Calculated properties

[ADP (force field)] hcp Ni: unit cell volume (2 atoms) = 21.90 Å³
[PBEsol] AsBaO6SrY (F-43m, no. 216): cell volume V (Z = 4) = 529.4 Å³, volume per atom = 13.23 Å³
[HSE06] GeSn (Pmna, no. 53): unit-cell volume = 229.3 Å³, number of atoms in the cell = 8, volume per atom = 28.66 Å³
[PBEsol] AlAs2Ga2N (I-4m2, no. 119): cell volume V = 220.9 Å³, number of formula units Z = 2, volume per atom = 18.41 Å³
[r2SCAN] Zn2N (R-3m): volume of the conventional unit cell (hexagonal axes, 36 atoms) = 453.6 Å³
[PBEsol] Na2CdI4 (Cmmm): volume of the unit cell = 504.5 Å³, number of formula units Z = 2, volume per atom = 36.03 Å³
[r2SCAN] CoGa2Nb9O48Sc9Ta3 (P2, no. 3): cell volume = 815.0 Å³, number of formula units Z = 1
[PBE] rock salt CNb (Fm-3m, no. 225): volume of the conventional unit cell = 90.09 Å³, number of atoms in the cell = 8, volume per atom = 11.26 Å³
[PBEsol] Mg2LaPd (Cmcm): unit cell volume = 368.5 Å³, number of atoms in the cell = 16, volume per atom = 23.03 Å³
[r2SCAN] SrLaRu2O6 (Pmn21): unit cell volume (Z = 2) = 246.0 Å³
[PBEsol] tetragonal tungsten bronze K2LaNb5O15 (P4/mbm, no. 127): unit cell volume (Z = 2) = 619.4 Å³
[PET-MAD-S 1.6+D3(BJ) (machine-learned potential)] Al2BP2As (P3m1): unit cell volume (Z = 1) = 108.6 Å³, volume per atom = 18.10 Å³
[PET-OMat-S (machine-learned potential)] CoFe2 (Cmmm, no. 65): volume of the unit cell = 138.0 Å³, number of formula units Z = 4
[PET-MAD-S 1.6 (machine-learned potential)] AgPdSr2 (P4/mmm, no. 123): cell volume V = 108.9 Å³, number of formula units Z = 1, volume per atom = 27.24 Å³
[PBEsol] CGa2Ti6 (P4/mmm, no. 123): volume of the conventional unit cell (Z = 1) = 132.6 Å³, volume per atom = 14.73 Å³
[r2SCAN] AgF3Pb (R3c, no. 161): unit cell volume (hexagonal axes) = 477.6 Å³, number of formula units Z = 6